At the r2SCAN + spin-orbit coupling level, p-type conduction in Na3As-type Na3Sb (remark: The undoped crystal's own electrons and holes change the coefficient by 10 μV/K or more up to 10¹⁸ per cm³ at 900 K, and the second set's often at heavier doping and lower temperature too. Those values hang on the gap, and on giving electrons and holes the same relaxation time. r2SCAN usually makes a gap too narrow. HSE06 gives these bands a gap of 0.85 eV) shows a highest power factor over relaxation time (300 K) of 7.9 ×10¹⁰ W/(m K² s), a highest power factor over relaxation time (600 K) of 23 ×10¹⁰ W/(m K² s) and a highest power factor over relaxation time (900 K) of 39 ×10¹⁰ W/(m K² s).

At the r2SCAN + spin-orbit coupling level, p-type conduction in Ba2S5ScY (Cmc21) shows a highest power factor over relaxation time (300 K) of 3.7 ×10¹⁰ W/(m K² s), a highest power factor over relaxation time (600 K) of 7.8 ×10¹⁰ W/(m K² s) and a highest power factor over relaxation time (900 K) of 11 ×10¹⁰ W/(m K² s).

At the HSE06 + spin-orbit coupling level, conduction-band electrons in As3BrO6Pb2 (P21/m) shows a highest power factor over relaxation time (300 K) of 6.7 ×10¹⁰ W/(m K² s), a highest power factor over relaxation time (600 K) of 13 ×10¹⁰ W/(m K² s) and a highest power factor over relaxation time (900 K) of 15 ×10¹⁰ W/(m K² s).

According to HSE06 + spin-orbit coupling, conduction-band electrons in O3ScY (R-3) has a highest power factor over relaxation time (300 K) of 25 ×10¹⁰ W/(m K² s), a highest power factor over relaxation time (600 K) of 54 ×10¹⁰ W/(m K² s) and a highest power factor over relaxation time (900 K) of 70 ×10¹⁰ W/(m K² s).

According to HSE06 + spin-orbit coupling, p-type conduction in O6P2Sr (P21/c) (remark: The holes are so heavy that they may hop rather than move in bands, which the calculation assumes) has a highest power factor over relaxation time (300 K) of 4.2 ×10¹⁰ W/(m K² s), a highest power factor over relaxation time (600 K) of 4.0 ×10¹⁰ W/(m K² s) and a highest power factor over relaxation time (900 K) of 3.5 ×10¹⁰ W/(m K² s).

At the r2SCAN + spin-orbit coupling level, p-type conduction in Ag2O3S (P21/c) shows a highest power factor over relaxation time (300 K) of 10 ×10¹⁰ W/(m K² s), a highest power factor over relaxation time (600 K) of 21 ×10¹⁰ W/(m K² s) and a highest power factor over relaxation time (900 K) of 28 ×10¹⁰ W/(m K² s).

According to r2SCAN + spin-orbit coupling, conduction-band electrons in Al14Ca11O32 (C2) has a highest power factor over relaxation time (300 K) of 3.0 ×10¹⁰ W/(m K² s), a highest power factor over relaxation time (600 K) of 8.4 ×10¹⁰ W/(m K² s) and a highest power factor over relaxation time (900 K) of 15 ×10¹⁰ W/(m K² s).

At the r2SCAN + spin-orbit coupling level, conduction-band electrons in trigonal Te (P3121) (remark: The undoped crystal's own electrons and holes change the coefficient by 10 μV/K or more up to 10¹⁹ per cm³ at 600 K and up to 10²⁰ at 900 K, and the second set's often at heavier doping and lower temperature too. Those values, of which some even have their sign reversed, hang on the gap, and on giving electrons and holes the same relaxation time. r2SCAN usually makes a gap too narrow. HSE06 gives these bands a gap of 0.37 eV) shows a highest power factor over relaxation time (with a coefficient of at least 100 microvolt per K, 300 K) of 36 ×10¹⁰ W/(m K² s).

According to r2SCAN + spin-orbit coupling, p-type conduction in AuLa3O6 (P2/m) has a highest power factor over relaxation time (300 K) of 13 ×10¹⁰ W/(m K² s), a highest power factor over relaxation time (600 K) of 20 ×10¹⁰ W/(m K² s) and a highest power factor over relaxation time (900 K) of 21 ×10¹⁰ W/(m K² s).

At the r2SCAN + spin-orbit coupling level, conduction-band electrons in Al2BiInS6 (C2/c) shows a highest power factor over relaxation time (300 K) of 7.8 ×10¹⁰ W/(m K² s), a highest power factor over relaxation time (600 K) of 16 ×10¹⁰ W/(m K² s) and a highest power factor over relaxation time (900 K) of 18 ×10¹⁰ W/(m K² s).

At the r2SCAN + spin-orbit coupling level, p-type conduction in AsPSnZn (Cc) (remark: The undoped crystal's own electrons and holes change the coefficient by 10 μV/K or more up to 10¹⁸ per cm³ at 900 K, and the second set's often at heavier doping and lower temperature too. Those values hang on the gap, and on giving electrons and holes the same relaxation time. r2SCAN usually makes a gap too narrow. HSE06 gives these bands a gap of 1.14 eV) shows a highest power factor over relaxation time (with a coefficient of at least 100 microvolt per K, 300 K) of 8.3 ×10¹⁰ W/(m K² s) and a highest power factor over relaxation time (with a coefficient of at least 100 microvolt per K, 600 K) of 35 ×10¹⁰ W/(m K² s).

According to r2SCAN + spin-orbit coupling, conduction-band electrons in As3O9Y (Cc) has a highest power factor over relaxation time (300 K) of 3.2 ×10¹⁰ W/(m K² s), a highest power factor over relaxation time (600 K) of 8.5 ×10¹⁰ W/(m K² s) and a highest power factor over relaxation time (900 K) of 14 ×10¹⁰ W/(m K² s).

According to HSE06 + spin-orbit coupling, electrons in Ca2ZnF6 (P21/c) has a highest power factor over relaxation time (300 K) of 3.2 ×10¹⁰ W/(m K² s), a highest power factor over relaxation time (600 K) of 8.8 ×10¹⁰ W/(m K² s) and a highest power factor over relaxation time (900 K) of 16 ×10¹⁰ W/(m K² s).

At the r2SCAN + spin-orbit coupling level, conduction-band electrons in AlNi2SbTi2 (I-42d) (remark: The undoped crystal's own electrons and holes change the coefficient by 10 μV/K or more up to 10¹⁸ per cm³ at 600 K and up to 10¹⁹ at 900 K, and the second set's often at heavier doping and lower temperature too. Those values hang on the gap, and on giving electrons and holes the same relaxation time. HSE06 gives these bands a gap of 0.79 eV) shows a highest power factor over relaxation time (300 K) of 14 ×10¹⁰ W/(m K² s), a highest power factor over relaxation time (600 K) of 34 ×10¹⁰ W/(m K² s) and a highest power factor over relaxation time (900 K) of 56 ×10¹⁰ W/(m K² s).

According to r2SCAN+U + spin-orbit coupling, conduction-band electrons in Ni3O8Zn2 (C2/m) (remark: The undoped crystal's own electrons and holes change the coefficient by 10 μV/K or more up to 10¹⁹ per cm³ at 900 K, and the second set's often at heavier doping and lower temperature too. Those values hang on the gap, and on giving electrons and holes the same relaxation time. HSE06 gives these bands a gap of 2.32 eV) has a highest power factor over relaxation time (300 K) of 25 ×10¹⁰ W/(m K² s), a highest power factor over relaxation time (600 K) of 46 ×10¹⁰ W/(m K² s) and a highest power factor over relaxation time (900 K) of 52 ×10¹⁰ W/(m K² s).

At the r2SCAN + spin-orbit coupling level, electrons in ZrCuSiAs-type LaZnAsO (P4/nmm) (remark: The undoped crystal's own electrons and holes change the coefficient by 10 μV/K or more up to 10¹⁸ per cm³ at 900 K, and the second set's often at heavier doping and lower temperature too. Those values hang on the gap, and on giving electrons and holes the same relaxation time. r2SCAN usually makes a gap too narrow. HSE06 gives these bands a gap of 1.21 eV) shows a highest power factor over relaxation time (300 K) of 3.1 ×10¹⁰ W/(m K² s), a highest power factor over relaxation time (600 K) of 8.7 ×10¹⁰ W/(m K² s) and a highest power factor over relaxation time (900 K) of 15 ×10¹⁰ W/(m K² s).

At the HSE06 + spin-orbit coupling level, conduction-band electrons in Ba3O9Sn2Ti (P-3m1) shows a highest power factor over relaxation time (300 K) of 5.1 ×10¹⁰ W/(m K² s), a highest power factor over relaxation time (600 K) of 9.8 ×10¹⁰ W/(m K² s) and a highest power factor over relaxation time (900 K) of 17 ×10¹⁰ W/(m K² s).

According to r2SCAN + spin-orbit coupling, p-type conduction in AlPt2SbZr2 (I-42d) (remark: The undoped crystal's own electrons and holes change the coefficient by 10 μV/K or more up to 10¹⁸ per cm³ at 900 K, and the second set's often at heavier doping and lower temperature too. Those values hang on the gap, and on giving electrons and holes the same relaxation time. HSE06 gives these bands a gap of 1.33 eV) has a highest power factor over relaxation time (300 K) of 9.9 ×10¹⁰ W/(m K² s), a highest power factor over relaxation time (600 K) of 19 ×10¹⁰ W/(m K² s) and a highest power factor over relaxation time (900 K) of 24 ×10¹⁰ W/(m K² s).

According to HSE06 + spin-orbit coupling, p-type conduction in HfO7V2 (Pa-3) (remark: The holes are so heavy that they may hop rather than move in bands, which the calculation assumes) has a highest power factor over relaxation time (300 K) of 14 ×10¹⁰ W/(m K² s) and a highest power factor over relaxation time (600 K) of 14 ×10¹⁰ W/(m K² s).

According to r2SCAN + spin-orbit coupling, electrons in Ge4Te3S (P2/c) (remark: The undoped crystal's own electrons and holes change the coefficient by 10 μV/K or more up to 10¹⁹ per cm³ at 600 K and up to 10²⁰ at 900 K, and the second set's often at heavier doping and lower temperature too. Those values, of which some even have their sign reversed, hang on the gap, and on giving electrons and holes the same relaxation time. r2SCAN usually makes a gap too narrow. HSE06 gives these bands a gap of 0.65 eV) has a highest power factor over relaxation time (with a coefficient of at least 100 microvolt per K, 300 K) of 28 ×10¹⁰ W/(m K² s).

According to r2SCAN + spin-orbit coupling, p-type conduction in BrO3Rb (R3m) has a highest power factor over relaxation time (300 K) of 7.2 ×10¹⁰ W/(m K² s), a highest power factor over relaxation time (600 K) of 20 ×10¹⁰ W/(m K² s) and a highest power factor over relaxation time (900 K) of 28 ×10¹⁰ W/(m K² s).

At the r2SCAN + spin-orbit coupling level, holes in zinc-blende InP (F-43m) shows a highest power factor over relaxation time (300 K) of 14 ×10¹⁰ W/(m K² s), a highest power factor over relaxation time (600 K) of 41 ×10¹⁰ W/(m K² s) and a highest power factor over relaxation time (900 K) of 75 ×10¹⁰ W/(m K² s).

According to r2SCAN + spin-orbit coupling, p-type conduction in tetragonal ClLaO (P4/nmm) has a highest power factor over relaxation time (300 K) of 27 ×10¹⁰ W/(m K² s), a highest power factor over relaxation time (600 K) of 46 ×10¹⁰ W/(m K² s) and a highest power factor over relaxation time (900 K) of 53 ×10¹⁰ W/(m K² s).

At the r2SCAN + spin-orbit coupling level, p-type conduction in Au3NbTe4 (P-43m) (remark: The undoped crystal's own electrons and holes change the coefficient by 10 μV/K or more up to 10¹⁸ per cm³ at 900 K, and the second set's often at heavier doping and lower temperature too. Those values hang on the gap, and on giving electrons and holes the same relaxation time. r2SCAN usually makes a gap too narrow. HSE06 gives these bands a gap of 1.46 eV) shows a highest power factor over relaxation time (300 K) of 11 ×10¹⁰ W/(m K² s), a highest power factor over relaxation time (600 K) of 32 ×10¹⁰ W/(m K² s) and a highest power factor over relaxation time (900 K) of 53 ×10¹⁰ W/(m K² s).

At the HSE06 + spin-orbit coupling level, p-type conduction in S3Zr (Cmcm) shows a highest power factor over relaxation time (with a coefficient of at least 100 microvolt per K, 300 K) of 9.8 ×10¹⁰ W/(m K² s).

At the HSE06 + spin-orbit coupling level, conduction-band electrons in P5Y (P21/m) shows a highest power factor over relaxation time (300 K) of 3.7 ×10¹⁰ W/(m K² s), a highest power factor over relaxation time (600 K) of 10 ×10¹⁰ W/(m K² s) and a highest power factor over relaxation time (900 K) of 20 ×10¹⁰ W/(m K² s).

According to HSE06 + spin-orbit coupling, p-type conduction in AgAsF6 (R-3) (remark: The holes are so heavy that they may hop rather than move in bands, which the calculation assumes) has a highest power factor over relaxation time (300 K) of 6.2 ×10¹⁰ W/(m K² s), a highest power factor over relaxation time (600 K) of 3.8 ×10¹⁰ W/(m K² s) and a highest power factor over relaxation time (900 K) of 2.7 ×10¹⁰ W/(m K² s).

At the r2SCAN + spin-orbit coupling level, conduction-band electrons in PSb3Sn2Zn2 (C2) (remark: The undoped crystal's own electrons and holes change the coefficient by 10 μV/K or more up to 10¹⁹ per cm³ at 600 K and up to 10¹⁹ at 900 K, and the second set's often at heavier doping and lower temperature too. Those values hang on the gap, and on giving electrons and holes the same relaxation time. r2SCAN usually makes a gap too narrow. HSE06 gives these bands a gap of 0.55 eV) shows a highest power factor over relaxation time (300 K) of 11 ×10¹⁰ W/(m K² s), a highest power factor over relaxation time (600 K) of 36 ×10¹⁰ W/(m K² s) and a highest power factor over relaxation time (900 K) of 64 ×10¹⁰ W/(m K² s).

According to HSE06 hybrid DFT, holes in HoSF (P4/nmm) has a highest power factor over relaxation time (300 K) of 16 ×10¹⁰ W/(m K² s), a highest power factor over relaxation time (600 K) of 34 ×10¹⁰ W/(m K² s) and a highest power factor over relaxation time (900 K) of 53 ×10¹⁰ W/(m K² s).

At the HSE06 hybrid DFT level, conduction-band electrons in Dy2O3 (P-3m1) shows a highest power factor over relaxation time (with a coefficient of at least 100 microvolt per K, 300 K) of 7.0 ×10¹⁰ W/(m K² s).

According to HSE06 + spin-orbit coupling, conduction-band electrons in Ge2Mg6Si (Immm) has a highest power factor over relaxation time (300 K) of 7.8 ×10¹⁰ W/(m K² s), a highest power factor over relaxation time (600 K) of 33 ×10¹⁰ W/(m K² s) and a highest power factor over relaxation time (900 K) of 72 ×10¹⁰ W/(m K² s).

According to r2SCAN + spin-orbit coupling, electrons in 6H-CdI2 (P-3m1) has a highest power factor over relaxation time (300 K) of 8.9 ×10¹⁰ W/(m K² s), a highest power factor over relaxation time (600 K) of 23 ×10¹⁰ W/(m K² s) and a highest power factor over relaxation time (900 K) of 40 ×10¹⁰ W/(m K² s).